When NiPt [R-3m, no. 166] (+0.75% equibiaxial strain in (10-10)) is calculated with CHGNet 0.3.0 (machine-learned potential), the lowest optical phonon at the zone centre (negative if imaginary) is 30.91 cm⁻¹. We ran HSE on ordered Mn8Sn0.5Ge0.5 [C2/m, no. 12] ([010] axis strained uniaxially by +2.4%) and found that its volume is 11.0 Å³/atom. When Y4AuTe2Se [P2/m, no. 10] is calculated with r²SCAN+rVV10, the field gradient Vzz (Se) is -2.13 ×10²¹ V/m² and the field gradient's asymmetry (Se) is 0.65. When PtPdAgIn [Pmmm, no. 47] is calculated with GGA-PBEsol, the volume is 16.2 Å³/atom.